Computed values

Task: estimate the SevenNet-l3i5 (machine-learned potential) result for Mo2WGa3O12 in C2/m, #12.
Answer: bulk modulus B 179 GPa

Q: What does rVV10 give for SbBS in R-3m, #166 (on the lattice of SbBSe)?
A: The bulk modulus B is 26 GPa.

Q: What does r2SCAN meta-GGA give for HfTa2Ga4 in I4/mmm, #139?
A: The bulk modulus B is 155 GPa.

Q: What does r2SCAN meta-GGA give for Ag5Se in Cmmm?
A: The bulk modulus B is 89 GPa.